Calculated properties

r2SCAN shifted to the HSE06 gap + SOC predicts that Ga2AtBr in C2/m, #12 has a refractive index at long wavelengths of 2.79, an electronic permittivity of 7.77, a refractive index at 589 nm of 2.53, a birefringence at long wavelengths of 0.929, a birefringence at 589 nm of 0.268 and an onset of direct absorption at 1 per μm of 0.97 eV. r2SCAN+U shifted to the HSE06 gap gives Na2Sc2VO6 in C2/m, #12 a refractive index at long wavelengths of 1.90, an electronic permittivity of 3.63, a refractive index at 589 nm of 1.95, a birefringence at long wavelengths of 0.215, a birefringence at 589 nm of 0.240 and a Abbe number of 27. r2SCAN+U shifted to the HSE06 gap gives Sr2Co2O5 in P1, #1 a refractive index at long wavelengths of 2.31, an electronic permittivity of 5.33, a refractive index at 589 nm of 2.88, a birefringence at long wavelengths of 0.211, a birefringence at 589 nm of 0.746 and an onset of direct absorption at 1 per μm of 2.11 eV. r2SCAN shifted to the HSE06 gap gives Ba5Ru2O10 in P63/mmc a refractive index at long wavelengths of 2.24, an electronic permittivity of 5.00, a refractive index at 589 nm of 2.41, a birefringence at long wavelengths of 0.138, a birefringence at 589 nm of 0.224 and an onset of direct absorption at 1 per μm of 2.49 eV. r2SCAN shifted to the HSE06 gap predicts that RhGeTe in Pbca, #61 has a refractive index at long wavelengths of 4.50, an electronic permittivity of 20.3, a refractive index at 589 nm of 4.90, a birefringence at long wavelengths of 0.510, a birefringence at 589 nm of 0.599 and an onset of direct absorption at 1 per μm of 1.27 eV. r2SCAN+U shifted to the HSE06 gap predicts that Ra3TiTa2O9 in P-1, #2 has a refractive index at long wavelengths of 2.62, an electronic permittivity of 6.85, a refractive index at 589 nm of 1.47, a birefringence at long wavelengths of 0.113, a birefringence at 589 nm of 0.785 and an onset of direct absorption at 1 per μm of 1.23 eV. r2SCAN+rVV10 shifted to the HSE06 gap gives K3AgSe2 in R-3c, #167 a refractive index at long wavelengths of 1.94, an electronic permittivity of 3.75, a refractive index at 589 nm of 2.04, a birefringence at long wavelengths of 0.248, a birefringence at 589 nm of 0.301 and a Abbe number of 12. r2SCAN shifted to the HSE06 gap + SOC predicts that Na3AcO3 in Pm-3m has a refractive index at long wavelengths of 1.80, an electronic permittivity of 3.24, a refractive index at 589 nm of 1.83, an onset of direct absorption at 1 per μm of 1.39 eV, a calculated onset above band gap of 0.06 eV and an onset of direct absorption at 10 per μm of 3.74 eV.